First-principles data

We ran v2-sregTM on AgAlSe2 in Ibam and found that its directionally averaged hole effective mass (harmonic mean) is 1.139 m0.
When trigonal SrMg5Bi4 in P-3m1 is calculated with r2SCAN+SOC (remark: The undoped crystal's own electrons and holes change the coefficient by 10 μV/K or more up to 10¹⁹ per cm³ at 300 K, up to 10²⁰ at 600 K and up to 10²⁰ at 900 K, and the second set's often at heavier doping and lower temperature too. Those values, of which some even have their sign reversed, hang on the gap, and on giving electrons and holes the same relaxation time. r2SCAN usually makes a gap too narrow. HSE06 gives these bands no gap), the intrinsic a-axis conductivity normalised by the relaxation time τ at 300 K is 0.43 ×10¹⁸ per Ω m s, the intrinsic a-axis conductivity normalised by the relaxation time τ at 600 K is 2.8 ×10¹⁸ per Ω m s, the intrinsic a-axis conductivity normalised by the relaxation time τ at 900 K is 6.6 ×10¹⁸ per Ω m s, the intrinsic σ/τ along c at 300 K is 0.70 ×10¹⁸ per Ω m s, the intrinsic σ/τ along c at 600 K is 2.5 ×10¹⁸ per Ω m s and the intrinsic σ/τ along c at 900 K is 4.5 ×10¹⁸ per Ω m s.
We ran r2SCAN meta-GGA on hexagonal Y3O2NS in P63mc and found that its formation energy from the elements is -3.0 eV per atom.
When Ni6ZnGa in P4/mmm is calculated with r2SCAN meta-GGA, the colour parameter L* is 85, the CIELAB a* is -1, the CIELAB b* is 5 and the chroma in the CIE L*a*b* colour space is 5.
We ran r2SCAN meta-GGA on monoclinic Cd2ScTaO6 in P21/c and found that its effective hole mass along a direction 13° from the a axis is 3.8 m0, its hole effective mass along [010] is 5.0 m0 and its effective mass of holes at 13° to the ab-plane normal is 7.4 m0.
We ran r2SCAN meta-GGA on rhombohedral MnCo3Si4 in R3 and found that its max. atomic moment is 0.60 μ_B, its spontaneous magnetization is 0.27 T, its magnitude of the spin polarization at the Fermi level is 40 % and its energy gain of the FM state over the most stable alternative spin configuration is 27 meV per magnetic atom.
We ran GGA-PBEsol on tetragonal Ta4Ru in I4/m and found that its N(E) within ~0.2 eV of E_F is 0.629 states/eV per atom.
When rhombohedral YO in R-3m is calculated with r2SCAN+rVV10, the average volume per atom is 18 A^3/atom.
When Cu(111) deposited on ζ-Fe2N-type W2C(101) is calculated with r2SCAN+rVV10, the work of separation is 3.44 J m⁻², the work of adhesion (capped at twice the metal surface energy) is 3.44 J m⁻² and the film–substrate separation is 1.76 angstrom.
We ran DFT-LDA on a neutral Zn vacancy (next to 3 S and 1 Se) in CdZn2S2Se in R3m (24-atom cell) and found that its calculated largest spacing between adjacent energy levels near the Fermi level is 1.287 eV and its calculated HOMO-LUMO energy gap ΔE_HL is 0.000 eV.
We ran HSE06 hybrid DFT on monoclinic Al4N3P in Cm and found that its shortest P–neighbor distance in the first coordination shell is 2.189 angstrom and its longest center-to-vertex distance in the P coordination polyhedron is 2.230 angstrom.
When R-3m Sr3P2O8(01-12) on Cmce BaSiN2(010) is calculated with r2SCAN+rVV10, the work of separation is 0.79 J m⁻², the shortest interatomic distance across the interface is 2.56 angstrom and the interface dipole is 0.68 eV.